First-principles data

* TiSnSe2 (R-3m): DFT (r2SCAN) N_3d(EF) of Ti in states/(eV·Ti atom) 1.15, N_5s(EF) of Sn in states/(eV·Sn atom) 0.067, N_5p(EF) of Sn in states/(eV·Sn atom) 0.42, N_4p(EF) of Se in states/(eV·Se atom) 0.089
* Y3PdIn3Ge2 (P-62m): DFT (r2SCAN) N_4d(EF) of Y in states/(eV·Y atom) 0.65, N_4d(EF) of Pd in states/(eV·Pd atom) 0.31, N_5s(EF) of In in states/(eV·In atom) 0.085, N_5p(EF) of In in states/(eV·In atom) 0.25, N_4s(EF) of Ge in states/(eV·Ge atom) 0.052, N_4p(EF) of Ge in states/(eV·Ge atom) 0.18
* Ba2CaB18 (P4/mmm): DFT (r2SCAN) N_5d(EF) of Ba in states/(eV·Ba atom) 0.014, N_3d(EF) of Ca in states/(eV·Ca atom) 0.010, N_2p(EF) of B in states/(eV·B atom) 0.011
* Y3Ga4Al2 (C2/m): DFT (r2SCAN) N_4d(EF) of Y in states/(eV·Y atom) 0.68, N_4s(EF) of Ga in states/(eV·Ga atom) 0.012, N_4p(EF) of Ga in states/(eV·Ga atom) 0.16, N_3p(EF) of Al in states/(eV·Al atom) 0.21
* Nb2Cr3Si (P63/mmc): DFT (r2SCAN) N_4d(EF) of Nb in states/(eV·Nb atom) 0.39, N_3d(EF) of Cr in states/(eV·Cr atom) 0.39, N_3p(EF) of Si in states/(eV·Si atom) 0.12
* Rh2FeAl (P4/mmm): DFT (r2SCAN) N_4d(EF) of Rh in states/(eV·Rh atom) 0.32, N_3d(EF) of Fe in states/(eV·Fe atom) 0.31, N_3p(EF) of Al in states/(eV·Al atom) 0.059
* Mg6Au10Zn (P-31m): DFT (r2SCAN) N_5d(EF) of Au in states/(eV·Au atom) 0.062, N_3d(EF) of Zn in states/(eV·Zn atom) 0.006
* Ni2PtSi4 (R-3m): DFT (r2SCAN) N_3d(EF) of Ni in states/(eV·Ni atom) 0.20, N_5d(EF) of Pt in states/(eV·Pt atom) 0.20, N_3p(EF) of Si in states/(eV·Si atom) 0.22
* SrCaRh4 (F-43m): DFT (r2SCAN) N_4d(EF) of Sr in states/(eV·Sr atom) 0.17, N_3d(EF) of Ca in states/(eV·Ca atom) 0.12, N_4d(EF) of Rh in states/(eV·Rh atom) 1.64
* CrCoAs2 (P-3m1): DFT (r2SCAN) N_3d(EF) of Cr in states/(eV·Cr atom) 0.43, N_3d(EF) of Co in states/(eV·Co atom) 0.51, N_4s(EF) of As in states/(eV·As atom) 0.031, N_4p(EF) of As in states/(eV·As atom) 0.25
* TaPd6Sn (P4/mmm): DFT (r2SCAN) N_5d(EF) of Ta in states/(eV·Ta atom) 0.90, N_4d(EF) of Pd in states/(eV·Pd atom) 0.23, N_5s(EF) of Sn in states/(eV·Sn atom) 0.013, N_5p(EF) of Sn in states/(eV·Sn atom) 0.81
* Sc2Ni6Si (P-3m1): DFT (r2SCAN) N_3d(EF) of Sc in states/(eV·Sc atom) 0.30, N_3d(EF) of Ni in states/(eV·Ni atom) 0.42, N_3p(EF) of Si in states/(eV·Si atom) 0.25